Task: estimate the DFT-PBEsol result for SrNbO2 (No. 166).
Answer: unit-cell volume (hexagonal axes) 152.8 Å³ and number of formula units Z 3

Task: estimate the DFT (LDA) result for L12 Ni3Ge.
Answer: unit-cell volume 42.48 Å³, number of atoms in the cell 4 and volume per atom 10.62 Å³